Computed values

When CuSc4Mg3 in P4/mmm is calculated with SevenNet-0 (machine-learned potential) (remark: doubtful: it relaxed to a cell whose proportions differ from the given one's by over 8%), the lowest optical phonon at the zone centre (negative if imaginary) is 59.30 cm⁻¹.